## ordered MgTe$_{0.25}$Se$_{0.5}$S$_{0.25}$ (P$\bar{4}$m2, tetragonal), nitrogen at the sulfur position ($\mathrm{N_{S}}$)
r2SCAN+rVV10 with HSE06 band edges results
remark: further charges may be stable
no. of unpaired e⁻ (charge 0): 1
no. of unpaired e⁻ (charge -1): 0.00